{"compound": "TaTi4VC3", "space_group": "P3m1", "method": "GGA-PBEsol", "magnetic moment [μB per atom]": 0.04}
{"compound": "CoPtZn2", "space_group": "Fm-3m", "method": "r2SCAN meta-GGA", "magnetic moment [μB per atom]": 0.00}
{"compound": "Cs2Ce2HfSe6", "space_group": "C2/m", "method": "r2SCAN+rVV10", "magnetic moment [μB per atom]": 0.00}
{"compound": "Hf2VPt", "space_group": "Fm-3m", "method": "WC", "magnetic moment [μB per atom]": 0.26}
{"compound": "In7GeCAs7S32", "space_group": "P1", "method": "r2SCAN meta-GGA", "magnetic moment [μB per atom]": 0.00}
{"compound": "CoNi4", "space_group": "I4/mmm", "system": "on the lattice of RhNi4", "method": "TASK", "magnetic moment [μB per atom]": 0.98}
{"compound": "SrRhBi", "space_group": "Pnma", "method": "r2SCAN+rVV10", "magnetic moment [μB per atom]": 0.00}
{"compound": "GdCuS2", "space_group": "P21/c", "method": "r2SCAN meta-GGA", "magnetic moment [μB per atom]": 0.00}
{"compound": "V2FePd8", "space_group": "C2/m", "method": "r2SCAN meta-GGA", "magnetic moment [μB per atom]": 0.01}
{"compound": "La2NpPuN6", "space_group": "P21/c", "method": "r2SCAN meta-GGA", "magnetic moment [μB per atom]": 0.00}
{"compound": "Ba2Cu2FeF11", "space_group": "P32", "method": "r2SCAN+U", "magnetic moment [μB per atom]": 0.00}
{"compound": "CuRuF7", "space_group": "Imma", "method": "r2SCAN meta-GGA", "magnetic moment [μB per atom]": 0.00}
{"compound": "CrPt4PdP", "space_group": "P4/mmm", "method": "HSE06 hybrid DFT", "magnetic moment [μB per atom]": 0.49}
{"compound": "alpha-Ca3N2", "method": "r2SCAN meta-GGA", "magnetic moment [μB per atom]": 0.00}
{"compound": "VCrGeC", "space_group": "P-3m1", "method": "r2SCAN meta-GGA", "magnetic moment [μB per atom]": 0.00}
{"compound": "Cr2SnC", "space_group": "R3m", "method": "r2SCAN meta-GGA", "magnetic moment [μB per atom]": 1.22}
{"compound": "MnFe2Ni3", "space_group": "P4/mmm", "method": "GGA-PBEsol", "magnetic moment [μB per atom]": 1.82}
{"compound": "KCdCl3", "space_group": "R-3", "method": "r2SCAN+rVV10", "magnetic moment [μB per atom]": 0.00}
{"compound": "CoCu8", "space_group": "I4/mmm", "system": "(110) face, 10.6 Å film", "method": "DFT-LDA", "magnetic moment [μB per atom]": 0.12}
{"compound": "Fe5CoRh2", "space_group": "P42/mmc", "method": "HSE06 hybrid DFT", "magnetic moment [μB per atom]": 2.38}
{"compound": "CrFe2AuN", "space_group": "P4/mmm", "method": "DFT-LDA", "magnetic moment [μB per atom]": 1.18}
{"compound": "FeRh4Ir4", "space_group": "I4/mmm", "method": "r2SCAN meta-GGA", "magnetic moment [μB per atom]": 0.23}
{"compound": "Co8Ge", "space_group": "I4/mmm", "method": "DFT-LDA", "magnetic moment [μB per atom]": 1.17}
{"compound": "RbNaPuF6", "space_group": "P-31c", "method": "r2SCAN+U", "magnetic moment [μB per atom]": 0.44}